Calculated properties

| Formula | Space group | System | Method | Remark | Magnetization M [μB per atom] | experiment |
|---|---|---|---|---|---|---|
| K$_2$SrNi(NO$_2$)$_6$ | Fm$\bar{3}$ | - | r²SCAN+U | - | 0.1 | - |
| NbV$_3$O$_8$ | Cm | - | DFT (r2SCAN) | - | 0.3 | - |
| TiGe$_5$ | P2$_1$/m | - | DFT (r2SCAN) | - | 0.0 | - |
| beta-SnSe | - | - | r²SCAN+rVV10 | - | 0.0 | - |
| CrMoO$_4$ | Cmmm | - | r²SCAN+U | - | 0.7 | - |
| ordered Ti$_2$Te$_{2.5}$S$_{0.5}$ | C2/m | - | DFT (r2SCAN) | - | 0.0 | - |
| MgCoGe$_2$O$_6$ | C2/c | - | r²SCAN+U | - | 0.0 | - |
| CuMnIn$_4$Se$_8$ | R3m | - | r²SCAN+rVV10 | - | 0.3 | - |
| YCo$_3$B$_2$ | P6/mmm | - | HSEsol | in its own antiferromagnetic order | 0.0 | - |
| K$_4$Cu$_3$(HAsO$_4$)$_2$(AsO$_4$)$_2$ | P2$_1$/c | - | DFT (r2SCAN) | - | 0.0 | - |
| La$_2$Cu$_2$O$_5$ | C2/c | - | DFT (r2SCAN) | - | 0.0 | - |
| TiMn$_2$Te$_6$ | C2/m | shear strain of +3% between the [010] and [001] directions | r²SCAN+rVV10 | - | 0.7 | - |
| Y2CuB4O10 | P21/c, no. 14 | - | DFT (r2SCAN) | - | 0.1 | - |
| CsRbLa2Si2O8 | P21 | - | DFT (r2SCAN) | - | 0.0 | - |
| Ba$_2$MnTeSe$_2$ | Pnma | - | r²SCAN+rVV10 | - | 0.0 | - |
| VSnPtSe$_6$ | Cm | ferromagnetically ordered | HSE12 | - | 0.2 | - |
| HfCoZn3 | P21/m | - | DFT (r2SCAN) | - | 0.0 | - |
| HfTa2Sn3 | Amm2 | - | DFT (r2SCAN) | - | 0.0 | - |
| BaMo2O7 | Pbcm | - | DFT (r2SCAN) | - | 0.0 | - |
| K$_2$GeVF$_6$ | P$\bar{1}$ | - | r²SCAN+U | - | 0.3 | - |
| Cu2FeSiSe4 | I-42m | - | DFT (r2SCAN) | - | 0.0 | - |
| Ge2Se3 | Pnma | - | r²SCAN+rVV10 | - | 0.0 | - |
| VFe | C2/c | - | DFT-LDA | - | 0.5 | VFe (CuZn type, Pm-3m): saturation moment per atom = 0.49 μB (0 K, ordered state) |
| Sc$_3$CrFe$_8$ | R3m | - | DFT (r2SCAN) | - | 1.0 | - |